Simulation summary

- PdIn (space group R-3m): PET-OMAD-S (machine-learned potential) coefficient of linear expansion at 300 K averaged over the three principal axes 18.01 ppm/°C, Grüneisen parameter at 300 K 2.898, Cp (300 K) 50.92 J/(mol K), standard entropy at 298.15 K 87.58 J/(mol K)
- Ag2PdSn (space group P4/mmm): DFT (r2SCAN) coefficient of linear expansion at 300 K averaged over the three principal axes 21.18 ppm/°C, Grüneisen parameter at 300 K 3.094, Cp (300 K) 104.48 J/(mol K), standard entropy at 298.15 K 181.24 J/(mol K)